Calculated properties

formula	space group	system	method	result
InSn2Sb	I-42d, no. 122	-	r2SCAN+rVV10	Re εr at 633 nm wavelength 13; Im(ε) at 633 nm 15
Mg2Sn3O8	P6_3mc, no. 186	negative charge carriers (e⁻)	HSE06 + spin-orbit coupling	peak thermoelectric power factor per relaxation time at 300 K 2.3 ×10¹⁰ W/(m K² s); peak thermoelectric power factor per relaxation time at 600 K 6.4 ×10¹⁰ W/(m K² s); peak thermoelectric power factor per relaxation time at 900 K 12 ×10¹⁰ W/(m K² s)
Sn4S2OSe3Te2	Pm, no. 6	biaxial ε∥ = +2.4%, (001) plane	r2SCAN+rVV10	near-Fermi-level density of states (DOS, window half-width ≈ 0.4 eV) 0.181 states/eV per atom; strain energy 9.660 meV per atom; average of the two in-plane principal stresses (tension taken as positive) 2.552 GPa
Cs2IrClBr5(100) slab	I4mm, no. 107	7.4 Å thick layer	r2SCAN meta-GGA	conduction band minimum below the vacuum level 5.92 eV
PtCuAg	I4mm, no. 107	-	r2SCAN meta-GGA	Pt 5d electron count per atom (filled states) 9.2; occupied Pt 5d band centre relative to EF -2.80 eV; Cu 3d electron count per atom (filled states) 9.8; occupied Cu 3d band centre relative to EF -2.42 eV; Ag 4d electron count per atom (filled states) 9.8; occupied Ag 4d band centre relative to EF -4.74 eV
CaPtSiN	P4/nmm, no. 129	-	TPSS	near-Fermi-level density of states (DOS, window half-width ≈ 0.2 eV) 0.191 states/eV per atom
ZnFe2Sb2O8(OH)2	P2_1/c, no. 14	-	r2SCAN+U	modulus of elasticity in shear 36 GPa; tensile modulus 92 GPa
YBO2Se	Cmc2_1, no. 36	-	r2SCAN meta-GGA	upper-bound estimate of the polarization reversal barrier Eb 290 meV per atom; polar well depth ΔE per atom (upper bound) 290 meV per atom; upper limit of the intrinsic coercive field 122 MV/cm; energy difference ΔE (non-polar reference minus polar structure) 290 meV per atom